Computed values

triclinic C16H14Cl2O2 [P-1, #2] by r²SCAN+rVV10 -> mean Bader charge (C) 0.12 e, mean Bader charge (H) 0.06 e, mean Bader charge (O) -1.11 e, mean Bader charge (Cl) -0.26 e
monoclinic LiGaSi2O6 [C2/c, #15], F atom occupying an O lattice site (F_O), at (0.13, 0.26, 0.67), Wyckoff 8f, defect E_form minimized over allowed chemical potentials by r²SCAN with HSE06 band edges (remark: The perfect crystal gains by a distortion that a defect or a carrier set off in another calculation, so it is probably unstable at 0 K, and these numbers are for the undistorted form) -> formation energy with Fermi level in mid gap 0.32 eV
monoclinic BaGeSe3 [C2/m, #12] by r²SCAN+rVV10 -> electrons per atom (filled shells, Ba 5p) 6.0, band centre from the valence band top (filled shells, Ba 5p) -12.70 eV, electrons per atom (filled shells, Ge 4s) 1.3, band centre from the valence band top (filled shells, Ge 4s) -9.56 eV, electrons per atom (filled shells, Ge 4p) 2.3, electrons per atom (filled shells, Se 4p) 4.8
half-Heusler TiPtSn, holes by r²SCAN + spin-orbit coupling (remark: The undoped crystal's own electrons and holes change the coefficient by 10 μV/K or more up to 10¹⁸ per cm³ at 600 K and up to 10¹⁹ at 900 K, and the second set's often at heavier doping and lower temperature too. Those values hang on the gap, and on giving electrons and holes the same relaxation time) -> Seebeck coefficient at 300 K (doping 1e+18 per cm³) 607 μV/K, Seebeck coefficient at 300 K (doping 1e+19 per cm³) 410 μV/K, Seebeck coefficient at 300 K (doping 1e+20 per cm³) 219 μV/K, Seebeck coefficient at 300 K (doping 1e+21 per cm³) 73 μV/K
YAt2Br [C2/m] by r²SCAN+rVV10 -> mean electron effective mass 1.20 electron masses
BiScO4 [Cmmm], O vacancy, site 4g at 0.31 0 0 by hybrid DFT (HSE06) (remark: further charges may be stable) -> transition level above valence band (+2/+1) 1.24 eV, transition level below conduction band (+2/+1) 0.51 eV, transition level above valence band (+1/0) 1.27 eV, transition level below conduction band (+1/0) 0.48 eV
pyrite CoS2(100)/cubic ZrOS(100) stack by r²SCAN+rVV10 -> shortest distance across 2.14 Å, interface dipole -0.18 eV
Co4Pd2Pt [Cmmm] by r²SCAN + spin-orbit coupling -> spin magnetisation 1.12 T